With r2SCAN with HSE06 band edges, we obtain for magnesium on the copper site (Mg(Cu)) in BiCuW₂O₈ (bismuth copper tungsten oxide) in P1̄ (remark: further charges may be stable) a number of unpaired electrons in the +1 charge state of 0.00 and a number of unpaired electrons in the 0 charge state of 1.
Calculations on the Mg-Y-Rh compound MgYRh in P6̄2m with optB88-vdW yield a mean density of states in a window of roughly ±0.2 eV centred on EF of 0.576 states/eV per atom.
Calculations on KNb₄Si₈N₁₆ in P6̄m2 with r2SCAN meta-GGA yield an incompressibility of 94 GPa.
Calculations on Ba₂Fe₂Si₂C in C2/m with HSE06 hybrid DFT yield a computed energy gap of 0.00 eV.